According to r²SCAN+U, Ba3Ti3O8 (P-1) has a unit-cell volume of 198.4 Å³ and a number of atoms in the cell of 14.
According to PET-OMAD-S (machine-learned potential), Zr4MoN4 (I4/m) has a unit-cell volume of 224.0 Å³, a number of formula units Z of 2 and a volume per atom of 12.44 Å³.
At the DFT-PBEsol level, CoPdNi4 (P3m1) shows a unit-cell volume (Z = 1) of 67.44 Å³.
According to r²SCAN+D3(BJ), WMoSSe3 (P21/m) has a unit-cell volume of 238.9 Å³, a number of formula units Z of 2 and a volume per atom of 19.91 Å³.
According to AM05, Fe3Co2Ni (P4/mmm) has a unit-cell volume (6 atoms) of 65.61 Å³.
According to rev-vdW-DF2, Mg2Al2Se5 (P-3m1) has a unit-cell volume (9 atoms) of 211.0 Å³.
According to DFT (r2SCAN), diholmium trisulfide (Pnma) has a unit-cell volume of 424.0 Å³ and a number of formula units Z of 4.
According to DFT (r2SCAN), Zr2NbAu (P42/mmc) has a unit-cell volume of 157.7 Å³ and a number of formula units Z of 2.
At the r²SCANh level, Ca23YPaW7O48 (P-1) shows a unit-cell volume (Z = 1) of 1039 Å³.
According to DFT (r2SCAN), LiMg2Ag (P4/mmm) has a unit-cell volume (Z = 1) of 75.44 Å³ and a volume per atom of 18.86 Å³.
According to DFT (r2SCAN), Fe2Pd2Pt (Immm) has a unit-cell volume (10 atoms) of 140.9 Å³.
According to PET-OMat-S (machine-learned potential), Ta2TiC3 (P4/nmm) has a unit-cell volume (12 atoms) of 131.1 Å³.